formula & symmetry & theory & result \\
\hline
Mo1 Tc2 Ti1 & Fm3̄m, No. 225 & r2SCAN+rVV10 & unit cell volume (16 atoms) 235.8 Å³ \\
Au2 K1 Te2 Tl1 & P3̄m1, No. 164 & PET-MAD-S 1.6 (machine-learned potential) & volume of the conventional unit cell (Z = 1) 185.1 Å³ \\
Cu1 Pt2 & I4/mcm, No. 140 & PBEsol & unit cell volume 169.3 Å³; number of atoms in the cell 12 \\
FeNbTe3 & P21/m & r2SCAN+rVV10 & unit-cell volume 267.8 Å³; number of atoms in the cell 10 \\